| Formula | Symmetry | Case | Theory | Remark | Result |
|---|---|---|---|---|---|
| BrI$_5$Sr$_3$ | P2/m | - | r2SCAN+rVV10 | - | minimum strontium–bromine bond distance d$_{min}$ 3.02 Å; minimum strontium–iodine bond distance d$_{min}$ 3.26 Å |
| In$_{0.489}$Ga$_{0.511}$As | F$\bar{4}$3m | random-alloy phase | HSE06 | - | theoretical electronic band gap 0.81 eV |
| F$_2$OPu | C2/c | - | r2SCAN+U | - | minimum plutonium–oxygen bond distance d$_{min}$ 2.22 Å; minimum plutonium–fluorine bond distance d$_{min}$ 2.24 Å |
| Al$_5$IrPdSr | Imm2 | - | r²SCAN | - | CIELAB lightness 78; a* (CIELAB colour) 5; b* coordinate in CIELAB colour space 5; chroma (C*$_{ab}$) 7 |
| Se$_4$SnZn$_2$ | I$\bar{4}$2m | - | r2SCAN+rVV10 and r2SCAN | - | frequency ω of the strongest infrared-active mode 203 cm^-1; highest infrared intensity among the vibrational modes 545 km/mol; total integrated IR intensity 1121 km/mol; frequency of the highest polar LO mode 250 cm^-1 |
| CaCd$_2$P$_2$ | P$\bar{3}$m1 | CB electrons | r2SCAN+SOC | - | thermopower S with 1e+18 carriers/cm³ at 600 K -500 μV/K; thermopower S with 1e+19 carriers/cm³ at 600 K -319 μV/K; thermopower S with 1e+20 carriers/cm³ at 600 K -188 μV/K; thermopower S with 1e+21 carriers/cm³ at 600 K -88 μV/K |
| Sc$_7$Se$_{12}$Te$_2$Y$_7$ | R3 | two solute atoms far from each other | TM | doubtful: it includes the strain energy of another functional's geometry | pair interaction energy E$_{int}$ (negative values indicate attraction) -0.064 eV |
| Ga7Se10 | R32 | F on Se's site, site 9d at 0.59 0 0 | r2SCAN+rVV10 with HSE06 band edges | further charges may be stable | ZPL energy for hole capture by the -1 charge state 1.35 eV; lattice reorganization energy λ (h⁺ capture, initial q = -1) 0.66 eV; average vibrational quantum for hole capture by a center of charge -1 16 meV; lower bound on the Huang–Rhys factor S for hole capture in charge state -1 41.3; classical hole capture barrier (q = -1) 0.18 eV; luminescence band maximum for radiative capture of a hole by the defect with charge -1 0.69 eV |
| Cr$_3$InMg$_2$S$_8$ | R$\bar{3}$m | at T = 600 K | r²SCAN | - | cubic-to-harmonic force ratio in percent at classical thermal displacements 24; % of heat-carrying phonon scattering from 4ph processes 9; wave-like tunneling share of κ$_L$ in percent 6 |
| amorphous Si75La25 oxide | - | - | r2SCAN+rVV10 | a learned potential made the glass | average Born effective charge of La 3.87 e; average Born effective charge of O -1.82 e; average Born effective charge of Si 3.27 e |
| Nb$_3$Ru$_4$Zn | P4/mmm | - | r²SCAN | - | DOS(E$_F$) 0.40 per eV per atom |
| CoCuGeS$_4$ | Imma | - | r²SCAN | - | elastic constant C$_{44}$ 76.4 GPa; elastic constant C$_{55}$ 78.5 GPa; elastic constant C$_{66}$ 44.9 GPa |
| Al$_3$Ru$_2$ | I4/mmm | - | HSE03 | - | electronic density of states near the Fermi level (within about 0.2 eV) 0.201 states/eV per atom |
| SiN$_{0.389}$ glass (ρ = 2.428 g/cm³) | - | - | r2SCAN+rVV10 | a learned potential made the glass | Young modulus 138 GPa; average coordination number 3.69; avg. bond length 2.102 Å; formation energy per atom (E$_{form}$) -0.311 eV per atom; p -3.0 GPa |
| HfSc3Ga4Sb4 | I4mm | - | r2SCAN+rVV10 | - | electronic density of states near the Fermi level (within about 0.4 eV) 0.396 states/eV per atom |
| RbLaNb2O7 | Imma | - | r²SCAN | - | occupation n_4p per Rb atom 6.0; occupied Rb 4p band centre relative to the VBM -8.92 eV; occupation n_5d per La atom 1.1; occupied La 5d band centre relative to the VBM -2.47 eV; occupation n_4f per La atom 0.2; occupied La 4f band centre relative to the VBM -1.42 eV |
| MgCdRh2Ge | Cm | - | PBEsol | - | volume 16.9 Å³/atom |
| IK$_4$P$_{21}$ | Cmcm | - | r2SCAN+rVV10 | - | electron DOS mass m$_{de}$ 1.1 m_e; N$_c$ at room temperature 2.8e+19 cm^-3; ΔE to next CB 0.31 eV; effective mass of holes 1.7 m_e; hole DOS mass m$_{dh}$ 2.1 m_e; effective density of states in the valence band at room temperature 7.5e+19 cm^-3 |
| InPSZn | R3m | - | r²SCAN | - | bulk modulus divided by modulus of rigidity 2.13; longitudinal elastic wave velocity (v$_l$) 5.05 km/s; shear wave velocity 2.72 km/s; average sound velocity 3.03 km/s; Debye characteristic temperature 318 K; theoretical minimum κ$_L$ 0.72 W/m-K |
| bismuth scandium oxide (BiScO$_3$) | C2/m | (100)-oriented surface, O-terminated, with Bi beneath, from the bulk band edges | r²SCAN | - | valence band maximum below the vacuum level 5.18 eV |
| Fm-3m CaF2(111) on Fm-3m NiSi2(111) | - | - | r2SCAN+rVV10 | this method missed its lab check | clamped-ion relative permittivity of the film in the thickness direction 2.21 |
| BaCu3Si | P4/nmm | - | r2SCAN+SOC | doubtful: it includes the strain energy of another functional's geometry | formation enthalpy -0.13 eV per atom |
| monoclinic La$_2$Si$_2$O$_7$(011) covered by cubic SrTiO$_3$(110) | - | - | r2SCAN+rVV10 | - | ideal work of separation (W$_{sep}$) 0.89 J/m2; smallest cross-interface atomic separation 2.39 Å; interfacial dipole 0.18 eV |
| barium sulphate (BaSO$_4$) | Pnma | positive charge carriers (holes) | HSE06+SOC | The holes are so heavy that they may hop rather than move in bands, which the calculation assumes | thermopower S with 1e+18 carriers/cm³ at 600 K 862 μV/K; thermopower S with 1e+19 carriers/cm³ at 600 K 664 μV/K; thermopower S with 1e+20 carriers/cm³ at 600 K 466 μV/K; thermopower S with 1e+21 carriers/cm³ at 600 K 270 μV/K |
| Ca3Ir(CN)3 | P63/m | - | r²SCAN | - | electric field gradient V$_{zz}$ at Ca 2.19 ×10²¹ V/m²; EFG asymmetry (Ca) 0.50; magnitude of the Ca quadrupole coupling constant 2.16 MHz; highest-frequency Ca NQR line 0.450 MHz |
| AlSb7O19 | C2 | - | r²SCAN | - | bulk elastic modulus 166 GPa |
| N$_2$Zr$_3$ | C2/m | $\mathrm{Ti_{Zr}}$ defect (site 1 of 2), 1/21 substitution | r2SCAN+SOC | - | ΔE$_{sub}$ 0.57 eV |
| hexagonal MoTe$_2$(0001) covered by B32 LiGa(100) | - | - | r2SCAN+rVV10 | this method failed a lab check: work of separation | ideal work of separation (W$_{sep}$) 0.47 J/m2 |
| Bi3GaS6 | Cmc21 | Fe on Ga's site | r2SCAN+rVV10 with HSE06 band edges | further charges may be stable | number of singly occupied orbitals in the +3 charge state 2; number of singly occupied orbitals in the +1 charge state 4; number of singly occupied orbitals in the 0 charge state 5; number of singly occupied orbitals in the -1 charge state 4 |
| PtS$_4$Sn | C2/m | - | r2SCAN+rVV10 | - | S rms displacement from equilibrium along a, ⟨u_a²⟩^(1/2), at 298 K 0.093 Å; rms vibrational amplitude of S in the b direction at 298 K 0.081 Å; 298 K rms displacement ⟨u_c²⟩^(1/2) of sulfur atoms 0.082 Å |
| GaY3N4 | Imm2 | - | r²SCAN | - | volume 16.0 Å³/atom |
| BeS$_4$Zn$_3$ | P$\bar{4}$3m | +1.6% [001] uniaxial strain | r²SCAN | - | frequency of the lowest Γ-point optical mode (negative values denote imaginary frequencies) 97.10 cm^-1; mean clamped-ion dielectric constant 5.315; orientationally averaged refractive index in the long-wavelength limit 2.305; double refraction (n$_e$ − n$_o$) 0.016 |